Computed values

PdTe2 [P-3m1] by DFT (PBEsol) => unit cell volume 71.68 Å³, number of formula units Z 1
MgTaCu4 [F-43m] by r2SCAN+SOC => unit cell volume 325.1 Å³, number of formula units Z 4
CuZn7 [P-6m2] by r2SCAN+rVV10 => unit cell volume (8 atoms) 106.9 Å³
NdHoCl3 [C2/m] by r2SCAN+rVV10 => conventional cell volume 531.8 Å³, number of atoms in the cell 20, volume per atom 26.59 Å³